Simulation summary

* Sr2Ga3Al (space group P-6m2, No. 187): r2SCAN+SOC volume of the conventional unit cell 157.4 Å³, number of formula units Z 1, volume per atom 26.24 Å³
* Sc6N5 (space group C2/m, No. 12): DFT (LDA) unit cell volume (22 atoms) 263.1 Å³
* La3TiSb5 (space group P63/mcm): r2SCAN+rVV10 volume of the unit cell 497.5 Å³, number of formula units Z 2
* potassium tantalate (space group Pm-3m, No. 221): DFT-PBE unit-cell volume (5 atoms) 64.17 Å³
* ZrTaGaC (space group P-6m2, No. 187): DFT-PBEsol unit cell volume 243.9 Å³, number of atoms in the cell 16
* Cd3AsCl3 (space group P-3m1, No. 164): r2SCAN+rVV10 volume of the conventional unit cell 371.4 Å³, number of atoms in the cell 14
* spinel manganese ferrite (space group Fd-3m, No. 227): BEEF-vdW unit cell volume 621.0 Å³, number of formula units Z 8
* Pd2CuSn4 (space group R-3m, No. 166): PET-MAD-S 1.6 (machine-learned potential) unit cell volume (hexagonal axes) 438.7 Å³, number of formula units Z 3
* NaLiAu2F8 (space group C2/m, No. 12): DFT-PBEsol volume of the unit cell 346.8 Å³, number of formula units Z 2
* CsKMgSe2 (space group I-4m2, No. 119): DFT-PBEsol unit cell volume 339.3 Å³, number of formula units Z 2
* LaCrN3 (space group C2/c, No. 15): DFT-r2SCAN unit cell volume 593.6 Å³, number of formula units Z 8, volume per atom 14.84 Å³
* NaMnPO4·H2O (space group Pmn2_1, No. 31): r2SCAN+U+rVV10 volume of the conventional unit cell (Z = 2) 207.6 Å³, volume per atom 10.38 Å³
* rhombohedral double perovskite lanthanum nickel manganite: r2SCAN+U unit-cell volume (hexagonal axes) 349.2 Å³, number of atoms in the cell 30
* InGaAlSb3 (space group Imm2): DFT-r2SCAN cell volume V (12 atoms) 372.9 Å³
* KSnBr3 (space group Cmcm): PET-OMAD-S (machine-learned potential) unit-cell volume 657.4 Å³, number of atoms in the cell 20
* Ti3S5Se (space group Cm, No. 8): rVV10 unit-cell volume 361.9 Å³, number of formula units Z 2, volume per atom 20.10 Å³
* WSiAs (space group P4/nmm, No. 129): PET-OMAD-S (machine-learned potential) volume of the unit cell (Z = 2) 90.79 Å³
* Ti8Mn3Ag (space group P4/mmm, No. 123): DFT-PBEsol volume of the unit cell 176.1 Å³, number of formula units Z 1, volume per atom 14.68 Å³
* Cu2ZnGeTe4 (space group I-42m, No. 121): DFT-r2SCAN unit cell volume (Z = 2) 435.4 Å³
* In6CN2 (space group P-1, No. 2): DFT-r2SCAN volume of the unit cell 155.7 Å³, number of formula units Z 1
* InYSn2 (space group P4/mmm, No. 123): PET-MAD-S 1.6 (machine-learned potential) conventional cell volume 101.8 Å³, number of atoms in the cell 4
* CaCuS2 (space group P4/mmm): DFT-r2SCAN volume of the unit cell 79.46 Å³, number of formula units Z 1
* thallium cadmium sulfate (space group P2_13, No. 198): vdW-DF3-opt2 unit cell volume (Z = 4) 1107 Å³
* Li2GdGaSe4 (space group I-42m, No. 121): r2SCAN+rVV10 unit cell volume 345.6 Å³, number of atoms in the cell 16, volume per atom 21.60 Å³